DFT results

HSE06 gives Hf1 La2 Mg1 O6 (R-3) a volume of the unit cell (hexagonal axes, Z = 3) of 391.5 Å³ and a volume per atom of 13.05 Å³.
r2SCAN predicts that H1 K1 O2 Se1 (P21/m) has a volume of the unit cell (Z = 2) of 172.1 Å³.
r2SCAN predicts that Cu3 Ga2 Mn3 (P-6m2) has a volume of the unit cell of 107.2 Å³ and a number of formula units Z of 1.
r²SCAN+U predicts that potassium hexafluorotitanate(IV) (P-3m1) has a volume of the unit cell of 129.9 Å³ and a number of formula units Z of 1.
PBE predicts that Co3 Pd2 Y1 (P6322) has a volume of the unit cell (12 atoms) of 182.0 Å³ and a volume per atom of 15.17 Å³.
GFN1-xTB (tight binding) predicts that As3 Ga3 In1 P1 (Amm2) has a volume of the unit cell (16 atoms) of 383.5 Å³.
r²SCAN+D4 gives calcium difluoride (Fm-3m) a volume of the unit cell (Z = 4) of 160.0 Å³.
PBE predicts that Ir1 Ru1 (R-3m) has a volume of the unit cell (hexagonal axes) of 84.84 Å³, a number of formula units Z of 3 and a volume per atom of 14.14 Å³.